First-principles data

## SnCuLa₃Se₇(101̄0) slab (P6₃, hexagonal), top layer Se, then Se and La
r²SCAN+rVV10 results
surface energy: 0.7 J/m2

## In₃S₄(110) slab (Cmmm, orthorhombic)
r²SCAN results
surface energy: 0.2 J/m2

## Bi₂OSe₂ (Ibam, orthorhombic)
r²SCAN shifted to the HSE06 gap with spin–orbit coupling results
calculated onset above band gap: 0.10 eV
onset of direct absorption at 10 per μm: 1.63 eV
direct absorption at 589 nm: 37 per μm
efficiency of an ideal solar cell 0.5 μm thick by direct absorption: 29.8 %

## AgLaBaSe₂S (Cmcm, orthorhombic)
r²SCAN+rVV10 results
band centre from the valence band top (filled shells, La 4f): -1.12 eV
electrons per atom (filled shells, Se 4p): 5.0
band centre from the valence band top (filled shells, Se 4p): -1.59 eV
electrons per atom (filled shells, S 3p): 5.0
band centre from the valence band top (filled shells, S 3p): -2.43 eV

## Zr0.625V0.375O2 (P21/c), random alloy
HSE results
remark: The cell didn't keep the structure that is given, since its atoms lie 0.33 Å (rms) from their sites, so its values are those of a distorted form
calculated band gap: 2.6 eV

## V₃Ta₂B₂ (C2/m, monoclinic)
r²SCAN results
unscreened plasma energy of free electrons: 4.33 eV
least unscreened plasma energy over polarisations: 3.37 eV
lowest plasmon: 22.68 eV
sunlight absorbed by an opaque piece: 43 %
daylight through a 10 nm film: 21 %
width of hyperbolic range: 0.00 eV

## InMnYSe₃ (Cmcm, orthorhombic)
r²SCAN+rVV10 results
remark: has imaginary modes; without LO-TO splitting
top optical phonon: 258 cm-1

## Ir₂Sc₆O (P2₁/c, monoclinic)
r²SCAN results
electrons per atom (filled shells, Sc 3d): 1.8
band centre from the Fermi level (filled shells, Sc 3d): -2.06 eV
electrons per atom (filled shells, Ir 5d): 8.1
band centre from the Fermi level (filled shells, Ir 5d): -3.03 eV
electrons per atom (filled shells, O 2p): 5.0
band centre from the Fermi level (filled shells, O 2p): -6.57 eV